Simulation summary

Cd4STe3 in Amm2 | HSE06 | unit cell volume: 523.1 Å³ | number of formula units Z: 2
monoclinic Cd₂P₃I in C2/c | PET-OMAD-S (machine-learned potential) | unit cell volume: 559.4 Å³ | number of formula units Z: 4 | volume per atom: 23.31 Å³
RuAl3 in P42/mnm | r²SCAN | unit cell volume (Z = 4): 275.9 Å³
orthorhombic In₃AsSb₂ in Imm2 | PET-OMat-S (machine-learned potential) | unit cell volume (12 atoms): 409.0 Å³ | volume per atom: 34.08 Å³
Cs2NiF6 in Fm-3m | r2SCAN+U | unit cell volume: 703.4 Å³ | number of formula units Z: 4
monoclinic Ca₂AgSbO₆ in P2₁/m | r2SCAN+rVV10 | unit cell volume: 252.4 Å³ | number of formula units Z: 2
cubic Ni₇Ru in Fm3̄m | MACE-MPA-0 (machine-learned potential) | unit cell volume: 364.1 Å³ | number of atoms in the cell: 32 | volume per atom: 11.38 Å³
Sn3Si4C3Ge4 in R3m | r2SCAN+rVV10 | unit cell volume (hexagonal axes, 42 atoms): 768.2 Å³ | volume per atom: 18.29 Å³